Simulation summary

Within r²SCAN, P4 V6 Zr1(11-20) [#187] (P termination above 2 V) is found to have a specific surface energy of 2.11 J m-2. YCu5(10-10) [P6/mmm] deposited on NaErS2(0001) [R-3m] was studied in r2SCAN+rVV10, where its shortest distance across the interface equals 2.53 angstrom and its interfacial dipole equals 2.33 eV. Within r²SCAN, W2Se3S [Cm] is found to have a magnetic moment of 0.00 Bohr magnetons per atom. Ni3Ir in contact with a-ZrO2 was studied in r2SCAN with HSE06 band edges (remark: a learned potential made the glass; doubtful), where its hole barrier height equals 3.443 eV. FePO4·H2O [C2/c] (at 300 K) was studied in r2SCAN+U, where its third- to second-order force ratio F3/F2 in percent at classical thermal displacements equals 15, its percent 4-phonon contribution to τ⁻¹ of heat-carrying phonons equals 14 and its wave-like tunneling share of κL in percent equals 7. Within r²SCAN, HoBi2O4I [P4/mmm] (at 600 K) is found to have a κ-weighted median phonon group velocity for transport along the least conductive direction of 1.5 km/s and a median lifetime of heat-carrying phonons along the direction of lowest thermal conductivity of 21 ps. Within r2SCAN with HSE06 band edges, a native silver interstitial in Ag1 K1 O1 [#139] (at the chemical potential limit most favorable to the defect) is found to have a midgap formation energy of 1.46 eV. Within r²SCAN, a (120) slab of YAP (YAlO3) is found to have a specific surface energy of 1.82 J m-2. Carbon incorporated on the oxygen sublattice in Li3 Nb1 O4 [#13] (Wyckoff site 4g, x = 0.27, y = 0.39, z = 0.5) was studied in r2SCAN with HSE06 band edges (remark: further charges may be stable), where its E_ZPL (hole capture, initial charge -2) equals 2.97 eV, its lattice reorganization energy λ (h⁺ capture, initial q = -2) equals 1.06 eV, its avg. phonon energy (h⁺ capture at q = -2) equals 68 meV, its HR factor S, lower limit (h⁺ capture, charge state -2) equals 15.6 and its emission maximum assuming radiative hole capture by a center of charge -2 equals 1.91 eV. Within r2SCAN+SOC, Cu2 Mg1 S8 Sn3 [#166] (remark: The undoped crystal's own electrons and holes change the coefficient by 10 μV/K or more up to 10¹⁸ per cm³ at 600 K and up to 10¹⁹ at 900 K, and the second set's often at heavier doping and lower temperature too. Those values, of which some even have their sign reversed, hang on the gap, and on giving electrons and holes the same relaxation time. r2SCAN usually makes a gap too narrow. HSE06 gives these bands a gap of 1.40 eV) is found to have an intrinsic S at 600 K of -332 uV/K and an intrinsic S at 900 K of -276 uV/K. Dy1 Se2 [#129] was studied in r2SCAN+SOC (remark: The undoped crystal's own electrons and holes change the coefficient by 10 μV/K or more up to 10²⁰ per cm³ at 300 K, up to 10²¹ at 600 K and up to 10²¹ at 900 K, and the second set's often at heavier doping and lower temperature too. Those values hang on the overlap, and on giving electrons and holes the same relaxation time. r2SCAN can close a real gap), where its σa/τ (undoped, 300 K) equals 880 ×10¹⁸ per Ω m s, its σa/τ (undoped, 600 K) equals 880 ×10¹⁸ per Ω m s, its σa/τ (undoped, 900 K) equals 880 ×10¹⁸ per Ω m s, its relaxation-time-normalized electrical conductivity of the undoped crystal parallel to the c axis at 300 K equals 2.4 ×10¹⁸ per Ω m s, its relaxation-time-normalized electrical conductivity of the undoped crystal parallel to the c axis at 600 K equals 2.6 ×10¹⁸ per Ω m s and its relaxation-time-normalized electrical conductivity of the undoped crystal parallel to the c axis at 900 K equals 2.9 ×10¹⁸ per Ω m s. Within r²SCAN, C4 Mg1 O1 Ti4 [#139] is found to have a magnetic moment of 0.00 Bohr magnetons per atom.